| crystal | space group | method | result |
|---|---|---|---|
| InAlO3 | P63/mmc | hybrid DFT (HSE06) | cell volume V 108.2 Å³; number of atoms in the cell 10 |
| tetragonal TaRh2Zn | P4/mmm, no. 123 | vdW-DF2 | cell volume V (4 atoms) 64.82 Å³ |
| orthorhombic AgAlSe2 | Ama2, no. 40 | DFT (r2SCAN) | unit cell volume (32 atoms) 794.0 Å³; volume per atom 24.81 Å³ |
| monoclinic Ba3CoO6 | C2/m, no. 12 | hybrid DFT (HSE06) | conventional cell volume 317.6 Å³; number of atoms in the cell 20 |